{"compound": "Nb-V-W compound NbV₆W₅", "space_group": "Immm", "method": "DFT (r2SCAN)", "Bader partial charge averaged over Nb sites [e]": 0.26, "Bader partial charge averaged over V sites [e]": 0.66, "Bader partial charge averaged over W sites [e]": -0.84}
{"compound": "BeZn₂Te₃ (beryllium zinc telluride)", "space_group": "Imm2", "system": "(100) facet, thickness t = 6.3 Å", "method": "HSE12", "CBM depth below vacuum [eV]": 3.44}
{"compound": "Ca4As2HBr", "space_group": "R-3m", "method": "PET-OMat-S+D3(BJ) (machine-learned potential)", "ΔEf [eV per atom]": -1.26}
{"compound": "Ba₃₅MgO₃₆ (barium magnesium oxide)", "space_group": "P3m1", "method": "r²SCAN0", "ΔEf [eV per atom]": -2.71}
{"compound": "Nb-Ni-Ru-Ir compound NbNiRuIr", "space_group": "Pmmm", "method": "DFT (r2SCAN)", "CIELAB lightness L*": 85, "a* value": -1, "CIE 1976 b* coordinate": 0.00, "C*": 1}
{"compound": "GaIrS₃ (gallium iridium sulfide)", "space_group": "P2₁/m", "method": "r²SCAN+rVV10", "rms displacement of Ga along the a axis at 298 K [angstrom]": 0.078, "√⟨u_b²⟩ of Ga at 298 K [angstrom]": 0.086, "rms displacement of Ga along c at 298 K [angstrom]": 0.129, "rms displacement of Ir along the a axis at 298 K [angstrom]": 0.065, "√⟨u_b²⟩ of Ir at 298 K [angstrom]": 0.061, "rms displacement of Ir along c at 298 K [angstrom]": 0.076}
{"compound": "Al₂Ag₂SeS₃", "space_group": "C2", "system": "V_Se (q = 0) center, Se-rich limit", "method": "DFT (r2SCAN)", "unrelaxed E_form [eV]": 4.40, "change in net magnetic moment [μ_B]": 0.0}
{"compound": "Ce3Pr5N8", "space_group": "R-3m", "method": "DFT (r2SCAN)", "cell volume per atom [Å³ per atom]": 17.1}